DFT results

## PbVO3 [I41md]
r²SCAN+rVV10 results
volume of the conventional unit cell (Z = 8): 517.6 Å³
volume per atom: 12.94 Å³

## Ba3NiO4 [R-3c]
r²SCAN+U results
volume of the conventional unit cell (hexagonal axes, 48 atoms): 885.1 Å³

## Ba1 In4 Ir1 [Pmma]
rev-vdW-DF2 results
volume of the conventional unit cell: 305.6 Å³
number of formula units Z: 2

## Cr1 F5 In2 [Cmcm]
PBE+U results
volume of the conventional unit cell: 659.5 Å³
number of atoms in the cell: 32

## B2 Co2 La1 [I4/mmm]
GGA-PBE results
volume of the conventional unit cell (10 atoms): 132.9 Å³
volume per atom: 13.29 Å³

## Ba1 O6 Sr1 Zr2 [Fm-3m]
SevenNet-0 (machine-learned potential) results
volume of the conventional unit cell: 604.1 Å³
number of atoms in the cell: 40
volume per atom: 15.10 Å³

## Cd1 S2 Te3 Zn4 [R3m]
rMS-RPBEl results
volume of the conventional unit cell (hexagonal axes): 798.7 Å³
number of formula units Z: 3
volume per atom: 26.62 Å³

## Bi2 Sb2 Se1 Te5 [Pm]
PBE+D3(BJ) results
volume of the conventional unit cell: 317.0 Å³
number of formula units Z: 1
volume per atom: 31.70 Å³

## O8 Pd3 Sn1 [P2/m]
r²SCAN results
volume of the conventional unit cell: 292.8 Å³
number of atoms in the cell: 24

## Gd1 La2 O3 [P-3m1]
r²SCAN results
volume of the conventional unit cell: 97.32 Å³
number of atoms in the cell: 6

## Nb2 O6 Ta1 W1 [R3]
r²SCAN results
volume of the conventional unit cell (hexagonal axes): 338.5 Å³
number of atoms in the cell: 30

## hafnium zirconate [P-421m]
SevenNet-0 (machine-learned potential) results
volume of the conventional unit cell: 156.3 Å³
number of atoms in the cell: 12
volume per atom: 13.03 Å³

## Hg2 Mg1 S3 [Imm2]
PET-OMat-S (machine-learned potential) results
volume of the conventional unit cell (12 atoms): 306.7 Å³

## As1 Ca1 F1 Zn1 [P4/nmm]
GGA-PBEsol results
volume of the conventional unit cell: 135.3 Å³
number of atoms in the cell: 8

## Ag1 Cu1 In2 Se2 Te2 [C2]
HSE results
volume of the conventional unit cell (Z = 2): 469.7 Å³

## lead zinc tungstate [Fm-3m]
r²SCAN results
volume of the conventional unit cell (Z = 4): 513.9 Å³

## orthorhombic tridymite (silicon(IV) oxide) [C2221]
non-SCC DFTB (tight binding) results
volume of the conventional unit cell (Z = 8): 333.8 Å³
volume per atom: 13.91 Å³

## hcp Au [P63/mmc]
r²SCAN results
volume of the conventional unit cell: 35.19 Å³
number of atoms in the cell: 2

## K5CuSb2 [R-3m]
LDA results
volume of the conventional unit cell (hexagonal axes): 785.2 Å³
number of formula units Z: 3

## Ga1 La2 O6 Ti1 [P4/mmm]
LDA results
volume of the conventional unit cell: 114.9 Å³
number of formula units Z: 1

## H1 In1 O1 [Pmn21]
rev-vdW-DF2 results
volume of the conventional unit cell: 89.46 Å³
number of atoms in the cell: 6

## Ag2 Al1 Ba2 [C2/c]
r²SCAN results
volume of the conventional unit cell (20 atoms): 607.8 Å³

## Ag3 Ir1 [Pm-3m]
LDA results
volume of the conventional unit cell: 61.80 Å³
number of formula units Z: 1
volume per atom: 15.45 Å³

## LaPdGaAl [R3m]
r²SCAN results
volume of the conventional unit cell (hexagonal axes): 261.3 Å³
number of formula units Z: 3

## O6 Pb2 Sb1 Y1 [C2/m]
SevenNet-0 (machine-learned potential) results
volume of the conventional unit cell: 295.9 Å³
number of atoms in the cell: 20

## Al1 As5 Ga3 In1 [R3m]
SevenNet-l3i5 (machine-learned potential) results
volume of the conventional unit cell (hexagonal axes): 748.1 Å³
number of formula units Z: 3

## niobium diantimonide [C2/m]
WC results
volume of the conventional unit cell (12 atoms): 272.7 Å³

## Br1 Cl1 K2 O6 [Cm]
GGA-PBE results
volume of the conventional unit cell: 345.2 Å³
number of formula units Z: 2
volume per atom: 17.26 Å³

## CaHgF4 [P4/mmm]
BLYP results
volume of the conventional unit cell: 87.17 Å³
number of formula units Z: 1

## Br3 Cl1 In2 Pd1 [Amm2]
BLYP results
volume of the conventional unit cell (14 atoms): 531.9 Å³

## Bi1 I1 O3 Ra2 [R-3]
r²SCAN+rVV10 results
volume of the conventional unit cell (hexagonal axes): 1213 Å³
number of formula units Z: 6

## Ge1 Pb1 S2 [Pmc21]
rev-vdW-DF2 results
volume of the conventional unit cell: 186.6 Å³
number of atoms in the cell: 8